First-principles data

r2SCAN+rVV10 shifted to the HSE06 gap gives C6H9ClN2 (space group #2) a refractive index n for 589 nm light polarised at 37° to the c axis of 1.59, a 589 nm refractive index along an indicatrix axis inclined at 35° to a of 1.75 and a n (λ = 589 nm, E at 30° to b) of 1.83. r2SCAN+rVV10 with HSE06 band edges predicts that the Te vacancy in Ga2Cu2Te3S (space group #5) (site 2a at 0 0.73 0, in the growth that favours it most) (remark: further charges may be stable) has a formation energy at the VBM for charge state +2 of 1.81 eV, a formation energy at the VBM for charge state +1 of 2.55 eV, a formation energy at the VBM for charge state 0 of 2.04 eV and a formation energy at the VBM for charge state -2 of 4.08 eV. DFT-r2SCAN predicts that Zr(C2O4)(OH)2 (space group #15) has an average vibrational frequency of the zirconium atoms of 232 cm-1, an average vibrational frequency of the hydrogen atoms of 1649 cm-1, an average vibrational frequency of the carbon atoms of 981 cm-1 and an average vibrational frequency of the oxygen atoms of 506 cm-1. DFT-r2SCAN predicts that AlZnAu2Mg (space group #156) has a density of states at the Fermi energy including spin-orbit interaction of 0.23 per eV per atom.